Computed values

## K6F7 [P-1]
r2SCAN+rVV10 results
calculated density: 2.43 g/cm^3
decomposition energy ΔEd (compound minus competing phases): 30 meV atom⁻¹
atomisation energy per atom: 3.64 eV atom⁻¹

## RuPdP4 [P21]
r2SCAN+rVV10 results
calculated density: 5.97 g/cm^3
decomposition energy ΔEd (compound minus competing phases): 73 meV atom⁻¹
atomisation energy per atom: 4.75 eV atom⁻¹